formula & space group & system & functional & remark & result \\
\hline
Cu$_2$Pt$_2$Co & P$\bar{3}$m1 & - & DFT (PBEsol) & - & density of states within about 0.2 eV of the Fermi level 0.798 states/eV per atom; spin polarisation near the Fermi level -53.84 %; largest spin moment on one atom 1.833 μB; orbital moment of the most magnetic element 0.104 μB \\
platinum monogermanide & R$\bar{3}$m & - & WC & - & density of states within about 0.2 eV of the Fermi level 0.341 states/eV per atom; mean Fermi velocity 10.19 10⁵ m/s \\
In$_5$AgLa & P4/mmm & -0.75% (001) biaxial strain & MS-B86bl & - & density of states within about 0.2 eV of the Fermi level 0.426 states/eV per atom \\
Hf$_3$ON & R3m & - & r2SCAN+D3(BJ)-ATM & - & density of states within about 0.2 eV of the Fermi level 0.347 states/eV per atom \\
ZrScP & P4/nmm & at the lattice parameters of ScTiP & TPSS & - & density of states within about 0.2 eV of the Fermi level 0.746 states/eV per atom \\
Sn$_2$InCu$_4$Sb & I4/mmm & - & DFT (PBEsol) & - & density of states within about 0.2 eV of the Fermi level 0.442 states/eV per atom \\
NiCuIn & Amm2 & - & DFT (PBEsol) & - & density of states within about 0.2 eV of the Fermi level 0.436 states/eV per atom; shear modulus (Hill average) 49.73 GPa; Young's modulus (Hill average) 130.7 GPa; Poisson's ratio (Hill average) 0.314; longitudinal speed of sound in a polycrystal 4.696 km/s; transverse speed of sound in a polycrystal 2.444 km/s \\
AlRuIn$_2$O$_6$ & R$\bar{3}$ & - & rSCAN & - & density of states within about 0.2 eV of the Fermi level 0.177 states/eV per atom; spin polarisation near the Fermi level -99.46 %; largest spin moment on one atom 0.846 μB \\
Zn$_6$HfSc$_2$ & P6/mmm & - & HSE06 hybrid DFT & - & density of states within about 0.2 eV of the Fermi level 0.566 states/eV per atom \\
Al$_3$CoPt$_2$Ti$_3$ & P$\bar{6}$2m & - & r2SCAN meta-GGA & - & density of states within about 0.2 eV of the Fermi level 0.427 states/eV per atom \\
SnAl$_2$Sr$_3$Ge & Imm2 & (100) slab, film 8.7 angstroms in thickness & r2SCAN meta-GGA & doubtful & density of states within about 0.2 eV of the Fermi level 0.346 states/eV per atom \\
Sc2HfTiRu2Co2 & P4mm & - & DFT (PBEsol) & - & density of states within about 0.2 eV of the Fermi level 0.407 states/eV per atom; largest spin moment on one atom 0.000 μB \\
CuSi2 & P4/mmm & - & r2SCAN meta-GGA & - & density of states within about 0.2 eV of the Fermi level 0.296 states/eV per atom; mean Fermi velocity 12.46 10⁵ m/s \\
AlNi$_2$Nb & P4/mmm & at the lattice parameters of NbPd$_2$Al & LDA (VWN)+SOC & - & density of states within about 0.2 eV of the Fermi level 0.867 states/eV per atom; mean Fermi velocity 3.645 10⁵ m/s \\
Nb3W2Mo2 & R-3m & (10-11) surface, 11.5 Å film & HSE06 hybrid DFT & - & density of states within about 0.2 eV of the Fermi level 0.665 states/eV per atom \\
CoRhSrAs$_2$ & I$\bar{4}$m2 & (100) slab, film 3.9 angstroms in thickness & HSE06 hybrid DFT & - & density of states within about 0.2 eV of the Fermi level 0.250 states/eV per atom; spin polarisation near the Fermi level 38.43 %; largest spin moment on one atom 1.976 μB \\
Pt$_3$Te$_2$ & R32 & (10$\bar{1}$0) slab, film 7.8 angstroms in thickness & HSE06 hybrid DFT & - & density of states within about 0.2 eV of the Fermi level 0.278 states/eV per atom \\
In$_2$Zn$_2$NiPdZr$_2$ & P$\bar{4}$m2 & - & DFT (PBEsol) & - & density of states within about 0.2 eV of the Fermi level 0.380 states/eV per atom \\
SnSeTe & P63mc & - & r2SCAN meta-GGA & - & density of states within about 0.2 eV of the Fermi level 0.225 states/eV per atom \\
ZrRuSi2 & R-3m & on the lattice of ZrCoSi2 & DFT-LDA & - & density of states within about 0.2 eV of the Fermi level 0.445 states/eV per atom; mean Fermi velocity 4.222 10⁵ m/s \\
GaMoTi$_2$ & Fm$\bar{3}$m & - & r2SCAN meta-GGA & - & density of states within about 0.2 eV of the Fermi level 0.605 states/eV per atom; mean Fermi velocity 3.602 10⁵ m/s; shear modulus (Hill average) 62.05 GPa; Young's modulus (Hill average) 165.0 GPa; elastic constant C11 216.9 GPa; elastic constant C12 134.1 GPa \\
YScCuAg & P4mm & - & DFT (PBEsol) & - & density of states within about 0.2 eV of the Fermi level 0.706 states/eV per atom; mean Fermi velocity 4.032 10⁵ m/s; shear modulus (Hill average) 37.83 GPa; Young's modulus (Hill average) 98.75 GPa; elastic constant C11 128.8 GPa; elastic constant C12 54.57 GPa \\
Cu$_2$TiSc & Pmma & - & DFT (PBEsol) & - & density of states within about 0.2 eV of the Fermi level 0.995 states/eV per atom; spin polarisation near the Fermi level 16.79 %; largest spin moment on one atom 0.225 μB \\
LaCoAl5 & P4/mmm & at 6 GPa & r2SCAN+rVV10 & - & density of states within about 0.2 eV of the Fermi level 0.246 states/eV per atom \\